Calculated properties

Within PET-OMAD-S (machine-learned potential), HfVB₂ (Pmn2₁) is found to have a conventional cell volume of 86.13 Å³ and a number of formula units Z of 2.
ThGeTe₄ (Cmc2₁) was studied in HSE06+D3, where its conventional cell volume (Z = 4) equals 739.9 Å³.